r2SCAN run on Gd2AlGe6 (space group C2/m) finished: largest magnetic moment from the spin density integrated over an atomic sphere = 7.10 μ_B, min E(other magnetic orders) − min E(altermagnetic orders) = -14 meV per magnetic atom
r2SCAN run on Sc14HfIn (space group P4/mmm) finished: largest magnetic moment from the spin density integrated over an atomic sphere = 0.75 μ_B
r2SCAN run on Ba2CuTaO6 (space group Fm-3m) finished: largest magnetic moment from the spin density integrated over an atomic sphere = 0.98 μ_B
r²SCAN+rVV10 run on Cs4La3PaSe8 (space group R-3m) finished: largest magnetic moment from the spin density integrated over an atomic sphere = 1.29 μ_B
r²SCAN+rVV10 run on K2Cu2PuTe4 (space group C2/m) finished: largest magnetic moment from the spin density integrated over an atomic sphere = 4.73 μ_B
r2SCAN run on MgCoGa (space group I4mm) finished: largest magnetic moment from the spin density integrated over an atomic sphere = 1.23 μ_B
r2SCAN run on NbVRhPt (space group Pmmm) finished: largest magnetic moment from the spin density integrated over an atomic sphere = 1.31 μ_B
r²SCAN+U run on Y2BiFeO7 (space group Imma) finished: largest magnetic moment from the spin density integrated over an atomic sphere = 3.99 μ_B, average spin splitting in the highest 1 eV of occupied states = 0.043 eV, avg. spin splitting (CBM to CBM + 1 eV) = 0.081 eV, min E(other magnetic orders) − min E(altermagnetic orders) = 5.4 meV per magnetic atom
r2SCAN run on CoIr5 (space group P-62m) finished: largest magnetic moment from the spin density integrated over an atomic sphere = 2.07 μ_B
r2SCAN run on Ti2PdIn (space group P4/mmm) finished: largest magnetic moment from the spin density integrated over an atomic sphere = 0.81 μ_B
r2SCAN run on Cr2Pd9Ag (space group P4/mmm) finished: largest magnetic moment from the spin density integrated over an atomic sphere = 3.36 μ_B
r²SCAN+U run on NiGeF6 (space group P-31c) finished: largest magnetic moment from the spin density integrated over an atomic sphere = 1.77 μ_B